Calculated properties

| formula | space group | system | lab value | functional | remark | result |
|---|---|---|---|---|---|---|
| orthorhombic PbAcO<sub>2</sub>Cl | Cmcm, orthorhombic | - | - | DFT-r2SCAN | - | static relative permittivity 17.3 |
| tetragonal BaAg<sub>4</sub>Te<sub>3</sub> | P4/mmm, tetragonal | - | - | DFT-r2SCAN | - | electronic dielectric constant 10.99 |
| Cl4 K3 Rb1 | #221 | - | K0.75Rb0.25Cl (alloy, rock salt, Fm-3m): density 2.218 g/cm³ (300 K, X-ray density) | r²SCAN+rVV10 | - | density 2.26 g/cm^3; energy relative to competing phases 10 meV/atom; cohesive energy of the solid 3.38 eV per atom |
| pyrite copper disulfide | - | - | - | DFT-PBEsol | - | bulk resistivity at room temperature 31.7 micro-ohm cm |
| orthorhombic YFe<sub>4</sub>Si<sub>2</sub> | Pnnm, orthorhombic | - | - | DFT-r2SCAN | - | bulk modulus B<sub>0</sub> 137 GPa |
| tetragonal RbNaHF | P4/nmm, tetragonal | - | - | the Bethe-Salpeter equation (on r²SCAN's bands) | - | E<sub>b</sub>^BSE (lowest singlet exciton) 1.415 eV; energy offset ΔE of the lowest optically bright exciton from the lowest singlet state 0.000 meV; total oscillator strength density of the lowest-lying bright exciton 5.78 per nm³; lowest bright exciton oscillator strength for optimally polarised light 8.7 per nm³; ΔE<sub>ST</sub> 516.6 meV |
| trigonal TaNb<sub>2</sub>CN<sub>2</sub> | P3m1, trigonal | - | - | PET-MAD-S 1.6 (machine-learned potential) | without LO-TO splitting | top zone-centre optical mode 710 1/cm |
| 2M-tungsten disulfide | - | - | - | r²SCAN+rVV10 | - | net magnetic moment μ 0.00 μB/atom |
| zinc-blende boron phosphide | F-43m, cubic | external pressure of 2 GPa | - | DFT (LDA) | - | hole effective mass (harmonic mean over directions) 0.286 m_e |
| tetragonal InAlSb<sub>2</sub> | P-4m2, tetragonal | - | - | DFT-r2SCAN | - | hole effective mass (harmonic mean over directions) 0.125 m_e |
| tetragonal Dy<sub>2</sub>MgO<sub>2</sub>Cl<sub>4</sub> | P-4m2, tetragonal | - | - | r²SCAN+rVV10 | - | density 4.79 g/cm^3; energy relative to competing phases 66 meV/atom |
| trigonal NiPdTe<sub>2</sub> | P-3m1, trigonal | - | - | r²SCAN+rVV10 | - | net magnetic moment μ 0.00 μB/atom |
| trigonal LiLaS<sub>2</sub> | P3m1, trigonal | - | - | r²SCAN+rVV10 | - | computed electronic band gap 3.25 eV |
| BeTe | Pm-3n | - | BeTe (F-43m): smallest direct gap 4.1 eV (298 K) | DFT-HSE06 | - | computed smallest valence-to-conduction band separation at the same k-point 2.55 eV |
| trigonal Mn<sub>2</sub>UO<sub>6</sub> | P312, trigonal | - | - | r²SCAN+U | - | density 6.82 g/cm^3; energy relative to competing phases 90 meV/atom |
| cubic Mg<sub>2</sub>CoH<sub>7</sub> | Fm-3m, cubic | - | - | DFT-r2SCAN | - | density 2.91 g/cm^3; cohesive energy of the solid 2.55 eV per atom |